Calculated properties

With r²SCAN+U shifted to the HSE06 gap, we obtain for ZnCr2O(PO4)2 in Pnma a refractive index for 589 nm light polarised parallel to the a-axis of 1.87, a refractive index for 589 nm light polarised parallel to the b-axis of 1.87 and an index of refraction for c-polarized light (589 nm) of 1.81.

With r²SCAN shifted to the HSE06 gap, we obtain for double perovskite Sr$_{2}$EuSbO$_{6}$ a principal refractive index at 589 nm (axis nearly normal to the ab plane) of 1.85, a refractive index at 589 nm in a direction 4° from the a axis of 1.86 and a refractive index for 589 nm light polarised parallel to the b-axis of 1.87.

With r²SCAN shifted to the HSE06 gap, we obtain for lithium cerium copper phosphide (LiCeCuP$_{2}$) in No. 156 a refractive index at 589 nm (E ⊥ c) of 4.75 and an index of refraction for c-polarized light (589 nm) of 5.17.

Calculations on rubidium potassium sodium arsenide (RbKNaAs) in No. 164 with r²SCAN+rVV10 shifted to the HSE06 gap yield a refractive index at 589 nm (E ⊥ c) of 3.30 and an index of refraction for c-polarized light (589 nm) of 3.13.

With r²SCAN+U+rVV10 shifted to the HSE06 gap, we obtain for manganese disulfate in No. 12 a refractive index for 589 nm light polarised parallel to the b-axis of 1.71, a refractive index at 589 nm in a direction 30° from the a axis of 2.20 and a principal refractive index at 589 nm (axis inclined 38° to c) of 2.33.

Calculations on Ca₂Ag₃USe₆ in C2/m with r²SCAN+rVV10 shifted to the HSE06 gap yield a refractive index for 589 nm light polarised parallel to the b-axis of 3.11, a refractive index at 589 nm in a direction 50° from the a axis of 3.33 and a principal refractive index at 589 nm (axis inclined 30° to c) of 3.42.

With r²SCAN+rVV10 shifted to the HSE06 gap, we obtain for Ge$_{2}$SeS in No. 26 a refractive index for 589 nm light polarised parallel to the a-axis of 4.11, a refractive index for 589 nm light polarised parallel to the b-axis of 4.22 and an index of refraction for c-polarized light (589 nm) of 4.46.

Calculations on silver bismuth sulfide (Ag$_{3}$BiS$_{3}$) in No. 161 with r²SCAN shifted to the HSE06 gap with spin–orbit coupling yield a refractive index at 589 nm (E ⊥ c) of 3.59 and an index of refraction for c-polarized light (589 nm) of 3.31.

Calculations on La$_{4}$CmN$_{5}$ in No. 79 with r²SCAN shifted to the HSE06 gap yield a refractive index at 589 nm (E ⊥ c) of 3.38 and an index of refraction for c-polarized light (589 nm) of 3.19.

With r²SCAN+U shifted to the HSE06 gap, we obtain for BiCoPaO5 in C2/c a principal refractive index at 589 nm (axis inclined 14° to c) of 2.20, a refractive index for 589 nm light polarised parallel to the b-axis of 2.30 and a refractive index at 589 nm in a direction 35° from the a axis of 2.37.

With r²SCAN+rVV10 shifted to the HSE06 gap, we obtain for CsRbPaBr6 in P-31c a refractive index at 589 nm (E ⊥ c) of 1.69 and an index of refraction for c-polarized light (589 nm) of 1.67.

Calculations on cobalt manganese oxide (CoMn$_{5}$O$_{12}$) in No. 12 with r²SCAN+U+rVV10 shifted to the HSE06 gap yield an index of refraction at 589 nm for light polarized perpendicular to the ab-plane of 2.33, a refractive index for 589 nm light polarised parallel to the a-axis of 2.98 and a refractive index for 589 nm light polarised parallel to the b-axis of 2.98.